rhombohedral BaBiSbB$_2$O$_7$ (R3, rhombohedral) by r2SCAN (remark: doubtful: the cell and its end members may not have kept one structure) -> energy of mixing from BaSb2B2O7 and BaBi2B2O7 in the R32 structure 0.939 meV/atom